DFT results

Calculations on nickel rhodium boride (NiRh2B) (No. 62) with r²SCAN+SOC yield an orbital moment per Ni atom (M ∥ c) of 0.067 Bohr magnetons and a Ni orbital moment for magnetization along the a axis of 0.066 Bohr magnetons.